Na₂Sb₅O₃(SCN)₂F₉ in P1̄, triclinic
functional: r2SCAN+rVV10
calculated smallest valence-to-conduction band separation at the same k-point: 3.46 eV
bandgap calculated with spin–orbit coupling (SOC): 3.35 eV

Sr₂AsH in P2₁/c, monoclinic
functional: hybrid DFT (HSE06)
calculated smallest valence-to-conduction band separation at the same k-point: 2.34 eV
bandgap calculated with spin–orbit coupling (SOC): 2.14 eV

TlSn₂Br₅ in I4/mcm, tetragonal
functional: hybrid DFT (HSE06)
calculated smallest valence-to-conduction band separation at the same k-point: 3.20 eV

BaSr₅S₆ in C2/m, monoclinic
functional: GW (G₀W₀@r2SCAN)
calculated smallest valence-to-conduction band separation at the same k-point: 4.64 eV
VBM quasiparticle weight Z: 0.78
Z(CBM): 0.83
bandgap calculated with spin–orbit coupling (SOC): 4.22 eV
calculated Eg^dir (with SOC): 4.60 eV

Cs₂NaErF₆ in Fm3̄m, cubic
functional: hybrid DFT (HSE06)
remark: 4f levels left out
calculated smallest valence-to-conduction band separation at the same k-point: 9.30 eV

HfOsWSe₆ in P1, triclinic
functional: HSE06+D3
calculated smallest valence-to-conduction band separation at the same k-point: 1.01 eV
bandgap calculated with spin–orbit coupling (SOC): 0.78 eV
density: 9.53 g/cm3
decomposition energy (negative if stable): 105 meV atom⁻¹

C₁₃H₁₀AgF₃N₄O₃S in P1̄, triclinic
functional: r2SCAN+rVV10
calculated smallest valence-to-conduction band separation at the same k-point: 1.59 eV

NaOsTeO₆ in P312, trigonal
functional: hybrid DFT (HSE06)
calculated smallest valence-to-conduction band separation at the same k-point: 2.25 eV